Calculated properties

We ran r2SCAN meta-GGA on CIPS (CuInP2S6) [Cc] and found that its bulk modulus is 25 GPa. We ran r2SCAN meta-GGA on tetragonal Pd9PtAu2 [P4/mmm] and found that its bulk modulus is 184 GPa.